Computed values

crystal	space group	theory	result
full-Heusler CrCo2Si	-	PBE	unit-cell volume (16 atoms) 178.9 Å³
LiWO6P	Pna21, #33	r2SCAN	unit-cell volume 386.6 Å³; number of formula units Z 4
AlCsC2S6	R-3, #148	r2SCAN	unit-cell volume (hexagonal axes, Z = 3) 735.7 Å³
wurtzite CdSe	-	MACE-MPA-0 (a learned potential that was trained on PBE), at its own relaxed structure and not DFT's	unit-cell volume 121.2 Å³; number of atoms in the cell 4